DFT results

Compound  Symmetry  Functional  Remark  Result
Re2AgGa  P4/mmm  r2SCAN meta-GGA  -  unit cell volume 59.77 Å³; number of formula units Z 1; volume per atom 14.94 Å³
Zr3Co  Cmcm  HSE06 hybrid DFT  -  unit cell volume (Z = 4) 316.7 Å³; volume per atom 19.79 Å³
MoI2  Cmce  DFT (PBE)  it relaxed far from the starting structure  unit cell volume 2894 Å³; number of atoms in the cell 72
Sr2MnSi2O7  P-421m  r2SCAN+U  -  unit cell volume 342.0 Å³; number of atoms in the cell 24; volume per atom 14.25 Å³